{"compound": "As5Ga6Sb", "space_group": "No. 8", "method": "PET-MAD-S 1.6 (machine-learned potential)", "volume of the conventional unit cell (Z = 2) [Å³]": 575.0}
{"compound": "Rb2ZnTiSe4", "space_group": "C2", "method": "r²SCAN", "unit cell volume [Å³]": 509.3, "number of formula units Z": 2, "volume per atom [Å³]": 31.83}
{"compound": "PtGe", "space_group": "R-3m", "method": "PET-OMAD-S (machine-learned potential)", "unit-cell volume (hexagonal axes) [Å³]": 208.1, "number of formula units Z": 6}
{"compound": "BiCo3Li2O8", "space_group": "No. 166", "method": "r²SCAN+U", "volume of the conventional unit cell (hexagonal axes, 42 atoms) [Å³]": 425.9}
{"compound": "CuNiRhS4", "space_group": "Imma", "method": "r²SCAN", "unit cell volume [Å³]": 453.6, "number of atoms in the cell": 28, "volume per atom [Å³]": 16.20}
{"compound": "CuF6LiSc", "space_group": "No. 102", "method": "r²SCAN", "conventional cell volume (Z = 2) [Å³]": 205.7}
{"compound": "BeCd3Te4", "space_group": "I-42m", "method": "r²SCAN", "unit cell volume [Å³]": 505.4, "number of atoms in the cell": 16}
{"compound": "xenotime erbium(III) phosphate", "method": "r²SCAN", "conventional cell volume [Å³]": 278.6, "number of formula units Z": 4}
{"compound": "Mo3Ni4Se16W", "space_group": "No. 5", "method": "BEEF-vdW", "unit cell volume [Å³]": 958.5, "number of formula units Z": 2}
{"compound": "chalcopyrite silver indium disulfide", "space_group": "No. 122", "method": "r²SCAN+D4", "cell volume [Å³]": 389.0, "number of atoms in the cell": 16, "volume per atom [Å³]": 24.31}
{"compound": "FeO8RbS2", "space_group": "No. 12", "method": "r²SCAN", "cell volume (24 atoms) [Å³]": 371.3}
{"compound": "S3Sb4Te3", "space_group": "No. 12", "method": "PET-OMAD-S (machine-learned potential)", "unit cell volume [Å³]": 557.6, "number of formula units Z": 2}
{"compound": "Sc2HfZr", "space_group": "R3m", "method": "r²SCAN", "unit cell volume (hexagonal axes) [Å³]": 283.1, "number of formula units Z": 3, "volume per atom [Å³]": 23.59}
{"compound": "Y2MoN3", "space_group": "Pnma", "method": "r²SCAN", "volume of the unit cell (24 atoms) [Å³]": 307.7}
{"compound": "CSi5", "space_group": "No. 119", "method": "MACE-MPA-0 (machine-learned potential)", "remark": "doubtful: it relaxed to a cell whose proportions differ from the given one's by over 8%", "volume of the unit cell [Å³]": 194.9, "number of formula units Z": 2}
{"compound": "Ni3Al (trinickel aluminide)", "space_group": "No. 65", "method": "HSE06", "cell volume V [Å³]": 88.13, "number of formula units Z": 2, "volume per atom [Å³]": 11.02}
{"compound": "F6HgKLiRb", "space_group": "No. 216", "method": "r²SCAN", "unit-cell volume (Z = 4) [Å³]": 591.1, "volume per atom [Å³]": 14.78}
{"compound": "AuITe2", "space_group": "No. 51", "method": "LAK", "volume of the unit cell [Å³]": 275.7, "number of atoms in the cell": 8}
{"compound": "half-Heusler lithium zinc arsenide", "space_group": "No. 216", "method": "TPSS", "unit cell volume [Å³]": 208.0, "number of formula units Z": 4}
{"compound": "Co2Ge4PdPt", "space_group": "No. 6", "method": "PBE", "cell volume (Z = 1) [Å³]": 119.5}
{"compound": "Sc5Al2N7", "space_group": "R-3m", "method": "PBE", "unit cell volume (hexagonal axes) [Å³]": 447.9, "number of formula units Z": 3}
{"compound": "Ni9Si3Y", "space_group": "No. 12", "method": "r²SCAN", "cell volume V [Å³]": 306.0, "number of formula units Z": 2, "volume per atom [Å³]": 11.77}
{"compound": "AsCl2F", "space_group": "No. 2", "method": "r²SCAN+rVV10", "unit-cell volume (Z = 2) [Å³]": 197.7}
{"compound": "Co9FeNi2", "space_group": "No. 156", "method": "EAM (force field)", "unit cell volume [Å³]": 133.5, "number of atoms in the cell": 12}
{"compound": "Bi2ClNdO4", "space_group": "No. 123", "method": "r²SCAN", "unit-cell volume [Å³]": 139.0, "number of atoms in the cell": 8}
{"compound": "ordered Ta0.5Nb0.5Pd2", "space_group": "No. 12", "method": "mBEEF", "volume of the unit cell (12 atoms) [Å³]": 183.0}
{"compound": "In7Pd22V3", "space_group": "No. 65", "method": "r²SCAN", "cell volume (Z = 4) [Å³]": 2022, "volume per atom [Å³]": 15.80}
{"compound": "PbCd2Se3", "space_group": "P3m1", "method": "PBEsol", "unit cell volume (Z = 2) [Å³]": 374.8, "volume per atom [Å³]": 31.23}
{"compound": "C16H13IN2O", "space_group": "No. 2", "method": "r²SCAN+rVV10", "unit-cell volume [Å³]": 673.9, "number of formula units Z": 2}
{"compound": "Al2SiO4F2", "space_group": "P42/mnm", "method": "r²SCAN", "volume of the conventional unit cell [Å³]": 155.7, "number of formula units Z": 2}
{"compound": "delafossite silver gallate", "space_group": "No. 166", "method": "r²SCAN", "cell volume (hexagonal axes, Z = 3) [Å³]": 143.6}
{"compound": "DyGePd2", "space_group": "No. 62", "method": "r²SCAN", "conventional cell volume (16 atoms) [Å³]": 289.6, "volume per atom [Å³]": 18.10}